DFT results

PET-OMat-S (machine-learned potential) predicts that monoclinic AuGeAs2 (C2/m, #12) has a cell volume per atom of 20.7 Å³/atom. r2SCAN+rVV10 gives the (0001) facet of hexagonal tungsten(IV) selenide (P6_3mc, #186) (Se termination above W, Se and Se, from the bulk band edges) a surface ionization potential of 5.12 eV. When WSe2 (P63/mmc) is measured, the surface ionisation energy is 5.3 eV ((0001) face, photoemission). DFT-r2SCAN predicts that rhombohedral AgPdNi2Sc4 (R-3m, #166) has a width of the energy range where the principal components of Re ε differ in sign of 0.00 eV and a mean interband ε″ (800–2500 nm) of 13. DFT-HSE06 gives tetragonal SnBeAg2Te4 (I-42m, #121) a calculated bandgap of 0.28 eV. DFT-r2SCAN gives rhombohedral Cd2AgLi6 (R-3m, #166) a theoretical density of 3.97 g cm⁻³, an energy relative to competing phases of 8 meV atom⁻¹, a cohesive energy per atom of 1.79 eV atom⁻¹ and a density of states at the Fermi energy of 0.41 per eV per atom. DFT-r2SCAN predicts that the (010) facet of monoclinic V6MgO15 (Cm, #8) (V6MgO15 termination above V6MgO15) has a γ_surf of 0.67 J m⁻². DFT-HSE06 gives monoclinic AgP3O8 (C2/m, #12) a calculated bandgap of 5.10 eV. DFT-r2SCAN gives TaNb2Sn (Ama2) a density of states at the Fermi level of 1.23 per eV per atom. r2SCAN+rVV10 predicts that triclinic AlC3NH8Cl2 (P-1, #2) has a magnitude of the Al quadrupole coupling constant of 3.14 MHz and a maximum aluminum nuclear quadrupole resonance (NQR) frequency of 0.874 MHz. r2SCAN+rVV10 gives cubic cesium cadmium trichloride a centroid of the Cs-projected phonon DOS of 53 1/cm, a centroid of the Cd-projected phonon DOS of 108 1/cm and a centroid of the Cl-projected phonon DOS of 136 1/cm. r2SCAN+rVV10 predicts that monoclinic MnBi2Tl3Se6 (C2/m, #12) has a ⟨V_Bader⟩(Tl) of 29.0 Å^3, a ⟨V_Bader⟩(Bi) of 23.7 Å^3, a ⟨V_Bader⟩(Mn) of 12.4 Å^3 and a ⟨V_Bader⟩(Se) of 30.1 Å^3. r2SCAN+U gives rodolicoite (ferric orthophosphate) (absolute temperature 300 K) a third-order force as a percentage of the second-order force for classical thermal displacements of 15. HSE06 with spin–orbit coupling gives mobile holes (h⁺) in rhombohedral calcium orthoarsenate (R-3m, #166) a thermoelectric power at 300 K and a carrier density of 1e+18 cm⁻³ of 723 μV K⁻¹, a thermoelectric power at 300 K and a carrier density of 1e+19 cm⁻³ of 525 μV K⁻¹, a thermoelectric power at 300 K and a carrier density of 1e+20 cm⁻³ of 330 μV K⁻¹ and a thermoelectric power at 300 K and a carrier density of 1e+21 cm⁻³ of 151 μV K⁻¹. r2SCAN+U+rVV10 gives monoclinic Co2TeO3Cl2 (P2_1/m, #11) (absolute temperature 300 K) a median heat-carrier MFP of 24 nm, a κ-weighted median phonon speed of 2.3 km s⁻¹ and a κ-weighted median phonon relaxation time of 8.9 ps. DFT-r2SCAN gives Ga5N2As2Sb (R3m) (+2% biaxial strain in the (0001) plane) a strain perpendicular to the (0001) plane of -0.832 %. DFT-r2SCAN gives trigonal CdSb2O6 (P-31m, #162) an avg. on-site spring constant k of Cd of 104 N/m, an avg. on-site spring constant k of Sb of 597 N/m and an avg. on-site spring constant k of O of 239 N/m. r2SCAN+rVV10 gives monoclinic Bi4PtPd (P2_1/c, #14) a bulk modulus B_0 of 90 GPa. r2SCAN+rVV10 gives hexagonal Ba3SbBO3 (P6_3/mmc, #194) (absolute temperature 600 K) a frequency at 50% cumulative lattice thermal conductivity of 42 1/cm and a frequency at 90% cumulative lattice thermal conductivity of 115 1/cm. r2SCAN+D4 gives monoclinic MoRhTe4 (C2/m, #12) a cell volume per atom of 25.1 Å³/atom. DFT-r2SCAN predicts that rhombohedral BiGdO3 (R-3, #148) has a theoretical density of 8.66 g cm⁻³, an energy relative to competing phases of 81 meV atom⁻¹ and a cohesive energy per atom of 5.42 eV atom⁻¹. DFT-r2SCAN gives kagome FeSn (P6/mmm) a μ_0M (r2SCAN) of 0.77 T, a magnetocrystalline anisotropy field from self-consistent r2SCAN calculations of -2.0 T, a theoretical limit of the maximum energy product (self-consistent r2SCAN) of 0 kJ/m³ and a magnetic hardness parameter κ (self-consistent r2SCAN) of 0.00. DFT-r2SCAN gives orthorhombic Rh3Dy2Ge5 (Ibam, #72) an unscreened Drude plasma frequency ħω_p of 2.70 eV, a minimum unscreened ħω_p over polarizations of 2.40 eV, a ħω of the lowest plasmon of 17.28 eV, a solar absorptance of an opaque sample of 48 %, a luminous transmittance T_lum for a 10 nm thin film of 30 % and a width of the energy range where the principal components of Re ε differ in sign of 0.00 eV. r2SCAN+U+rVV10 predicts that RbHg2MnCl8 (P-1) has an effective mass m_n* for electrons 17° away from the a axis of 3.1 m₀ and a m_e* at 16° from [01−1] of 9.6 m₀. SevenNet-l3i5 (machine-learned potential) gives TiPtO4 (I41md) a wavenumber of the lowest-lying optical phonon at the Brillouin zone centre (negative if imaginary) of 95.87 1/cm.